According to r²SCAN, Cu5 O13 Sc5 in P1 has a N$_{v}$ at 300 K of 6e+19 per cm³, a valence-band separation E$_{v1}$ − E$_{v2}$ within the VBM spin channel of 0.29 eV and a magnitude of the VBM offset between spin channels of 0.53 eV.

At the HSE06 level, Cu3 Ni2 Zr1 in P6/mmm shows a formation energy from the elements of -0.11 eV per atom.

According to r2SCAN+rVV10, Br6 Hg1 Li2 Pd1 in P1 has an E above hull of 48 meV atom⁻¹, a cohesive energy of 2.66 eV per atom, a density of 5.09 g cm⁻³ and a SOC-corrected formation energy of -0.925 eV per atom.

According to r²SCAN, Zr2GeSiTe2 in P-4m2 has a resistivity temperature coefficient α at 300 K of 0.38 % per K, a ρ(77 K) of 2.3 μΩ cm, a 8 nm wire resistivity at 300 K along the best of three axes of 37 μΩ cm, a current-weighted electron mean free path at 300 K of 16 nm, a τ$_{Drude}$ (300 K) of 22 fs and an electronic thermal conductivity κ$_{e}$ at 300 K estimated using the Wiedemann-Franz law of 38 W/(m·K).

At the r2SCAN+rVV10 level, Sc4 Sn1 Te4 in C2/m shows an electric field gradient V$_{zz}$ at Sn of 2.56 ×10²¹ V/m² and an EFG asymmetry parameter η at the Sn site of 0.08.

According to r²SCAN, Co3 Cr1 Mn4 in P4/mmm has an electric field gradient V$_{zz}$ at Cr of -1.11 ×10²¹ V/m², an EFG asymmetry parameter η at the Cr site of 0.00, an abs(C$_{Q}$) for Cr of 4.02 MHz and a highest pure quadrupole resonance frequency of chromium of 2.01 MHz.

At the r²SCAN level, N5 Nb1 W1 Zr1 in Pnma shows a V/N of 12.5 Å³ per atom.

At the r²SCAN level, ordered Hf$_{0.5}$Zr$_{0.5}$RhSb in R3m shows a density of states effective mass for electrons of 3.5 mₑ, a conduction band effective density of states N$_{c}$ at 300 K of 1.7e+20 per cm³, an energy separation to the next conduction band of 0.32 eV, a m$_{h}$* of 0.54 mₑ, an effective hole mass for density of states calculations of 1.7 mₑ and a N$_{v}$ at 300 K of 5.6e+19 per cm³.

According to r²SCAN, Fe1 Ga2 Rh4 Zn1 in P4/mmm has a minimum Fe–Rh interatomic distance of 2.58 angstrom, a minimum Rh–Ga interatomic distance of 2.58 angstrom and a minimum Rh–Zn interatomic distance of 2.59 angstrom.

At the HSE06 level, C1 Si11 in P-4m2 shows a DOS near E$_{F}$ (about ±0.4 eV) of 0.019 states/eV per atom.

According to r²SCAN, Sc2Mg2PtCuZn2 in P-4m2 has a Fermi-level density of states g(E$_{F}$) in the presence of SOC of 0.52 per eV per atom and an atomisation energy per atom including spin-orbit effects of 3.43 eV per atom.

According to r²SCAN, F12 Tc1 Tl2 Zn3 in R-3m has an electron effective mass in the ab plane of 29 mₑ.

At the PBEsol level, Pt2 Sr1 Zn4 in P4$_{2}$/mnm shows a lowest zone-center optical phonon frequency (negative if imaginary) of 50.85 cm^-1.

At the r²SCAN level, Fe3RhSb8 in P2/m shows a total spin mag. moment incl. SO coupling of 1.23 μB per formula unit.

At the r2SCAN+rVV10 level, Br6 Ca1 K1 Sc1 in P-31c shows a minimum Sc–Br interatomic distance of 2.66 angstrom, a minimum Ca–Br interatomic distance of 2.87 angstrom and a minimum K–Br interatomic distance of 3.22 angstrom.

According to r²SCAN, the (20-21) As2 Mg2 Sr1 surface in P-3m1 has a specific surface energy of 0.75 J m-2.